When aluminum is calculated with SevenNet-0 (machine-learned potential), the unit cell volume is 65.83 Å³ and the number of atoms in the cell is 4.
We ran PET-OMat-S (machine-learned potential) on In$_{5}$Rh$_{2}$ (C2/m, #12) and found that its unit-cell volume is 295.5 Å³, its number of formula units Z is 2 and its volume per atom is 21.11 Å³.
We ran r²SCAN on GeSiO4 (Cmmm) and found that its unit cell volume is 102.6 Å³ and its number of formula units Z is 2.
We ran r²SCAN on EuNpO4 (R-3m) and found that its unit cell volume (hexagonal axes, Z = 3) is 235.8 Å³.